Compound, Space group, Case, Theory, "d ln ρ_e-ph/dT at T = 300 K (r2SCAN, SOC-corrected where applicable) [% per K]"
monoclinic Ni2Sb3Te, "Pm, monoclinic", -, "Ziman's formula (on r²SCAN's electron-phonon coupling, with PBEsol's spin-orbit correction)", 0.356
cubic ordered Ta0.75Nb0.25Tc, "Im-3m, cubic", spin-orbit: if heavy, "Ziman's formula (on r²SCAN's electron-phonon coupling, with PBEsol's spin-orbit correction)", 0.380
trigonal Hf3NaTe6, "P-3m1, trigonal", -, "Ziman's formula (on r²SCAN's electron-phonon coupling, with PBEsol's spin-orbit correction)", 0.340